First-principles data

Fe5Al6 [Immm]; r2SCAN meta-GGA; elastic constant (C44) 101 GPa; elastic constant (C55) 97.1 GPa; elastic constant (C66) 90.6 GPa
Tl2B4O5(OH)4·H2O [P-1]; r2SCAN meta-GGA; mean Bader basin volume (Tl) 29.8 Å³; mean Bader basin volume (H) 1.8 Å³; mean Bader basin volume (B) 1.4 Å³; mean Bader basin volume (O) 16.0 Å³
YGa6 on ZnO(000-1); r2SCAN meta-GGA; interface energy -0.27 J/m²
AgMg2AlTe4 [I-42m]; r2SCAN+rVV10; vibrational free energy (50 K) 27 meV/atom; vibrational free energy (100 K) 20 meV/atom; vibrational free energy (200 K) -5 meV/atom; vibrational free energy (298 K) -41 meV/atom; vibrational free energy (600 K) -195 meV/atom; vibrational free energy (1000 K) -458 meV/atom
LiMg2RuH7 [P63/mmc], Ru-on-Mg antisite; r2SCAN with HSE06 band edges (remark: further charges may be stable); emission width at 300 K (electron capture at charge +1) 0.62 eV
CaLa3Ag4 [P4/mmm]; r2SCAN meta-GGA; states at the Fermi level per eV per atom of its element (Ca 3d) 0.49; states at the Fermi level per eV per atom of its element (La 5d) 1.15; states at the Fermi level per eV per atom of its element (La 4f) 0.14; states at the Fermi level per eV per atom of its element (Ag 4d) 0.063
TiCuGaSi [P4/nmm]; r2SCAN meta-GGA; plasma frequency 4.70 eV; rms Fermi velocity 4.78 ×10⁵ m/s; resistivity times mean free path 11.3 ×10⁻¹⁶ Ω m²; lowest plasma frequency 4.03 eV; highest plasma frequency 5.00 eV; resistivity times mean free path along best axis 10.3 ×10⁻¹⁶ Ω m²
Cs3WF7 [P4/mbm]; r2SCAN+U; magnetisation 0.10 T
C11H18N2O2 [P-1]; r2SCAN+rVV10; electron effective mass 22.00 electron masses
Na2CaLuF8 [I-4m2]; r2SCAN meta-GGA; magnetisation 0.075 T; spin polarisation at Fermi level -96 %
CoNi5 [P4/mmm], +1% biaxial strain in the (001) plane; optB86b-vdW; magnetic moment 0.77 μB per atom
SmVO4 [I41/a], holes; HSE06 hybrid DFT; Seebeck coefficient at 600 K (doping 1e+18 per cm³) 818 μV/K; Seebeck coefficient at 600 K (doping 1e+19 per cm³) 620 μV/K; Seebeck coefficient at 600 K (doping 1e+20 per cm³) 422 μV/K; Seebeck coefficient at 600 K (doping 1e+21 per cm³) 227 μV/K